Simulation summary

tetragonal PbTiO3 (P4mm); PBEsol; cell volume V 63.52 Å³; number of atoms in the cell 5
demicheleite-(Br) (BiSBr); PBE+D3(BJ); unit-cell volume 321.6 Å³; number of atoms in the cell 12
Hf3BN (R3m); PBEsol; unit cell volume (hexagonal axes, 15 atoms) 221.3 Å³
Sn₆S₃TeSe₂ (Cm, #8); r²SCAN; volume of the conventional unit cell 662.1 Å³; number of atoms in the cell 24
Cs₂SnCl₆ (Fm3̄m, #225); PET-MAD-S 1.6 (machine-learned potential); conventional cell volume (36 atoms) 1148 Å³
ScNi₂Zn (P4/mmm, #123); MS0; volume of the conventional unit cell (4 atoms) 53.92 Å³
Cd7S5Te2 (R3m); Stillinger-Weber (force field); cell volume V (hexagonal axes, Z = 3) 1142 Å³
Ru₂Si₅ (P4/mmm, #123); MACE-MPA-0 (machine-learned potential); unit-cell volume 208.2 Å³; number of atoms in the cell 14; volume per atom 14.87 Å³
CoNi₂Cu₂ (R3m, #160); r²SCAN; unit cell volume (hexagonal axes) 163.7 Å³; number of formula units Z 3
NiAs-type TiTe; r²SCAN; volume of the unit cell 85.40 Å³; number of atoms in the cell 4; volume per atom 21.35 Å³
Ru2Rh3NiAl6 (Pmmm); r²SCAN; unit cell volume (12 atoms) 156.0 Å³; volume per atom 13.00 Å³
ScCo₂TaO₆ (R3, #146); r²SCAN (remark: doubtful: the cells may be in different spin or electronic states, so their differences needn't come from the stated change); cell volume V (hexagonal axes, Z = 3) 318.5 Å³